We ran r²SCAN on Au₃IrNb₁₂ (Pmmm) and found that its unscreened free-carrier plasma energy ħω_p is 2.69 eV, its lowest of the three principal unscreened plasma energies is 2.60 eV, its lowest plasmon energy is 15.24 eV, its −ε1/ε2 at 633 nm is 0.22, its solar absorptivity of the opaque material is 32 % and its daylight transmission at 10 nm thickness is 12 %.